Formula & Space group & Functional & Unit cell volume (6 atoms) [Å³] \\
\hline
ErScIn & P63/mmc & DFT-r2SCAN & 150.2 \\